{"compound": "alpha-sodium disulfide", "method": "PET-MAD-S 1.6 (machine-learned potential)", "unit-cell volume [Å³]": 267.0, "number of atoms in the cell": 12}
{"compound": "tetragonal YCo2Ge2", "space_group": "I4/mmm, no. 139", "method": "DFT-LDA", "unit cell volume (10 atoms) [Å³]": 147.7}
{"compound": "Al2TeSe", "space_group": "R3m", "method": "PBE+D3(BJ)", "unit-cell volume (hexagonal axes) [Å³]": 656.9, "number of atoms in the cell": 24}
{"compound": "orthorhombic MgGe2O5", "space_group": "Cmcm, no. 63", "method": "MACE-MPA-0 (machine-learned potential)", "conventional cell volume (Z = 4) [Å³]": 353.9, "volume per atom [Å³]": 11.06}
{"compound": "cubic Mn3Se4", "space_group": "Fd-3m, no. 227", "method": "optPBE-vdW", "remark": "not the ground state", "unit cell volume (56 atoms) [Å³]": 1269}
{"compound": "B1 lead sulfide", "method": "PET-OMAD-S (machine-learned potential)", "volume of the conventional unit cell [Å³]": 205.9, "number of formula units Z": 4}
{"compound": "monoclinic TaW2Mo", "space_group": "P2/m, no. 10", "method": "MACE-MPA-0 (machine-learned potential)", "volume of the conventional unit cell (Z = 1) [Å³]": 65.95, "volume per atom [Å³]": 16.49}
{"compound": "orthorhombic RbAu2PSe4", "space_group": "I222, no. 23", "method": "HISS+SOC", "cell volume [Å³]": 481.6, "number of formula units Z": 2}
{"compound": "orthorhombic Sr2Mg2SeS3", "space_group": "Pmm2, no. 25", "method": "MS1", "volume of the unit cell [Å³]": 195.1, "number of formula units Z": 1}
{"compound": "tetragonal K2MgH4", "space_group": "I4/mmm, no. 139", "method": "HSE", "volume of the unit cell (14 atoms) [Å³]": 219.4}
{"compound": "monoclinic Hg2ReBr8", "space_group": "C2/m, no. 12", "method": "r2SCAN+rVV10", "unit cell volume (Z = 2) [Å³]": 671.0}
{"compound": "C40 vanadium disilicide", "space_group": "P6422, no. 181", "method": "GGA-PBEsol", "unit cell volume (9 atoms) [Å³]": 112.9}
{"compound": "monoclinic KAsF4", "space_group": "C2, no. 5", "method": "r²SCAN", "unit cell volume [Å³]": 201.5, "number of formula units Z": 2}
{"compound": "Ti3PbB", "space_group": "Pm-3m", "method": "GGA-PBEsol", "unit cell volume [Å³]": 79.69, "number of formula units Z": 1}
{"compound": "SrMgAg2In2", "space_group": "P-3m1", "method": "r2SCAN+SOC", "unit cell volume [Å³]": 149.1, "number of formula units Z": 1}
{"compound": "BaVO3", "space_group": "P-3m1", "method": "GGA-PBEsol", "unit cell volume (Z = 5) [Å³]": 307.0}